When a palladium-on-tellurium antisite defect (Pd_Te) in BaPdTeO6 (P312, trigonal) is calculated with HSE06, the transition level above valence band (+1/0) is 0.50 eV, the transition level below conduction band (+1/0) is 2.82 eV, the transition level above valence band (0/-1) is 1.24 eV, the transition level below conduction band (0/-1) is 2.08 eV, the transition level above valence band (-1/-2) is 2.11 eV and the transition level below conduction band (-1/-2) is 1.21 eV.